Formula, Symmetry, Theory, Real relative permittivity (n² − k²) at 633 nm, Imaginary relative permittivity (2nk) at 633 nm
ScCuP₂, P4/nmm, DFT (r2SCAN), 1.8, 17